{"formula": "m-hafnium(IV) oxide", "case": "magnesium replacing hafnium complexed with an interstitial hydrogen atom (Mg_Hf–H_i)", "xc": "PBE0", "remark": "the host may rearrange around Mg_Hf–H_i(+1)", "(+/-) CTL above the VBM [eV]": 1.40}
{"formula": "Ta3S4", "sg": "C2/m", "xc": "DFT (r2SCAN)", "remark": "metallic, and in good metals electrons carry most of the heat", "ratio of bulk to shear moduli (K/G)": 1.70, "longitudinal sound velocity [km s⁻¹]": 4.91, "shear sound velocity [km s⁻¹]": 2.82, "average sound velocity [km s⁻¹]": 3.13, "Debye temperature [K]": 359, "minimum lattice thermal conductivity [W/m-K]": 0.87}
{"formula": "KInCl2", "sg": "P4/mmm", "xc": "r2SCAN+rVV10", "formation energy from the elements [eV atom⁻¹]": -1.6}
{"formula": "Sr3TiRuO7", "sg": "I4mm", "xc": "DFT (r2SCAN)", "volume per atom [Å³ per atom]": 13}
{"formula": "ordered Al0.75Ga0.25N", "sg": "I-42m", "xc": "DFT (r2SCAN)", "ρ_calc [g/cm3]": 4.027, "average nearest-neighbour interatomic distance [Å]": 1.896, "a [Å]": 4.402, "lattice parameter c [Å]": 8.799, "mean separation ⟨d⟩ between aluminum and its 4 closest neighbors [Å]": 1.889}
{"formula": "PbHg7Zn8S16", "sg": "P1", "case": "(01-1) surface", "xc": "DFT (r2SCAN)", "remark": "perhaps lowered by a distortion", "surface energy σ [J/m2]": 0.3}
{"formula": "lithium yttrium tetrafluoride (LiYF4)", "sg": "I4_1/a", "xc": "DFT (r2SCAN)", "n-type DOS effective mass [m0]": 16, "conduction-band effective DOS at room temperature [per cm³]": 1.6e+21, "CB1–CB2 separation [eV]": 0.00, "hole eff. mass [m0]": 11, "hole DOS mass m_dh [m0]": 21, "VB effective density of states at room temperature [per cm³]": 2.4e+21}
{"formula": "α-quartz silicon(IV) oxide", "sg": "P3_221", "case": "gallium replacing silicon complexed with an interstitial copper atom (Ga_Si–Cu_i)", "xc": "PBE0", "(+/0) CTL above the VBM [eV]": 3.12}
{"formula": "ordered Hf0.75Ti0.25N", "sg": "R-3m", "xc": "DFT (r2SCAN)", "volume per atom [Å³ per atom]": 11}
{"formula": "thulium barium copper oxide (Ba2TmCu3O7)", "sg": "Pmmm", "xc": "DFT (r2SCAN)", "resistivity × MFP, worst axis [×10⁻¹⁶ Ω m²]": 318}
{"formula": "K2Na3B3", "sg": "I4/mmm", "xc": "DFT (r2SCAN)", "volume per atom [Å³ per atom]": 34}
{"formula": "CaRuO4", "sg": "I4_1/a", "xc": "SevenNet-0 (machine-learned potential)", "remark": "not the ground state", "volume per atom [Å³ per atom]": 13}
{"formula": "ordered VS0.5SeTe0.5", "sg": "P3m1", "xc": "r2SCAN+rVV10", "electronic density of states near the Fermi level (within about 0.2 eV) [states/eV per atom]": 0.545, "spin polarization near the Fermi level [%]": 80.37, "largest on-site spin moment [Bohr magnetons]": 1.414}
{"formula": "LaSc4Al5", "sg": "P4/mmm", "xc": "DFT (r2SCAN)", "resistivity × MFP, worst axis [×10⁻¹⁶ Ω m²]": 59.0}
{"formula": "In2UBr4Cl2", "sg": "C2/m", "xc": "hybrid DFT (HSE06)", "calculated min. direct gap [eV]": 2.88}
{"formula": "samarium(III) hydride (SmH3)", "sg": "P-3c1", "case": "conduction-band electrons", "xc": "r2SCAN+SOC", "remark": "The undoped crystal's own electrons and holes change the coefficient by 10 μV/K or more up to 10¹⁸ per cm³ at 300 K, up to 10¹⁹ at 600 K and up to 10¹⁹ at 900 K, and the second set's often at heavier doping and lower temperature too. Those values, of which some even have their sign reversed, hang on the gap, and on giving electrons and holes the same relaxation time. r2SCAN usually makes a gap too narrow. In the DFT code and without spin-orbit coupling, HSE06 gives these bands a gap of 0.43 eV", "highest power factor normalised by the relaxation time at room temperature [×10¹⁰ W/(m K² s)]": 2.8, "highest power factor normalised by the relaxation time at 600 K [×10¹⁰ W/(m K² s)]": 7.8, "highest power factor normalised by the relaxation time at 900 K [×10¹⁰ W/(m K² s)]": 14}
{"formula": "BiInTeO6", "sg": "P-31c", "xc": "DFT (r2SCAN)", "ΔE(VB1–VB2) [eV]": 0.81}
{"formula": "(11-20) Ba2SrZn2Ga2 surface", "sg": "R-3m", "case": "6.7 Å thick film", "xc": "DFT (r2SCAN)", "surface energy σ [J/m2]": 0.6}
{"formula": "BaAl2Te4", "sg": "Cccm", "xc": "r2SCAN+SOC", "intrinsic Seebeck coefficient at 900 K with DOS scattering [uV/K]": -953}
{"formula": "yttrium oxyborate (Y3BO6)", "sg": "Cmc2_1", "xc": "DFT (r2SCAN)", "remark": "signs depend on the cell's orientation", "piezo constant e15 [C m⁻²]": 0.03, "piezo constant e24 [C m⁻²]": -0.58, "piezo constant e31 [C m⁻²]": -0.55, "piezo constant e32 [C m⁻²]": -0.95, "piezo constant e33 [C m⁻²]": -0.50}
{"formula": "V2MoRh", "sg": "Cmcm", "xc": "DFT (r2SCAN)", "calculated bandgap energy [eV]": 0.0}
{"formula": "TbBS3", "sg": "Pna2_1", "case": "600 K", "xc": "DFT (r2SCAN)", "frequency at which the normalised accumulated lattice thermal conductivity reaches 50% [cm⁻¹]": 42, "frequency at which the normalised accumulated lattice thermal conductivity reaches 90% [cm⁻¹]": 83}
{"formula": "Rb2YAcS4", "sg": "P2/m", "xc": "r2SCAN+rVV10", "formation energy from the elements [eV atom⁻¹]": -2.2}
{"formula": "GdNpO4", "sg": "P4/mmm", "xc": "r2SCAN+U", "magnetisation μ_0M [T]": 1.36}
{"formula": "Ba2Sr2AsSbCl2", "sg": "P2/m", "xc": "DFT (r2SCAN)", "remark": "doubtful", "harmonic mean of the directional hole effective masses [m0]": 0.694}
{"formula": "calcium metavanadate (CaV2O6)", "sg": "I4/mmm", "xc": "r2SCAN+rVV10", "ρ_calc [g/cm3]": 3.61, "signed distance to the hull of all other phases (positive above) [meV/atom]": 132, "E_coh [eV atom⁻¹]": 5.96}
{"formula": "SrAgAlF6", "sg": "P-31c", "case": "holes", "xc": "r2SCAN+SOC", "remark": "The holes are so heavy that they may hop rather than move in bands, which the calculation assumes", "highest power factor normalised by the relaxation time at room temperature [×10¹⁰ W/(m K² s)]": 1.5, "highest power factor normalised by the relaxation time at 600 K [×10¹⁰ W/(m K² s)]": 1.2, "highest power factor normalised by the relaxation time at 900 K [×10¹⁰ W/(m K² s)]": 0.90}
{"formula": "BaPdIn4", "sg": "Cmcm", "xc": "DFT (r2SCAN)", "reflectance at 450 nm [%]": 62, "reflectance at 550 nm [%]": 68, "reflectance at 633 nm [%]": 72, "reflectance at 650 nm [%]": 72}
{"formula": "ordered W0.875Mo0.125Se2", "sg": "P-6m2", "case": "600 K", "xc": "r2SCAN+rVV10", "median mean free path of heat-carrying phonons [nm]": 86, "median group velocity of heat-carrying phonons [km s⁻¹]": 2.7, "κ-weighted median phonon relaxation time [ps]": 27}
{"formula": "monoclinic MoO2 (010)/BeSiN2 (100)", "xc": "r2SCAN+rVV10", "shortest nearest-neighbour distance across the interface [Å]": 1.62, "interface dipole [eV]": 0.36}
{"formula": "PdNiSb", "sg": "F-43m", "xc": "hybrid DFT (HSE06)", "volume per atom [Å³ per atom]": 17}
{"formula": "chalcopyrite cadmium tin diphosphide", "xc": "r2SCAN+rVV10", "shear modulus [GPa]": 31, "Young modulus [GPa]": 81}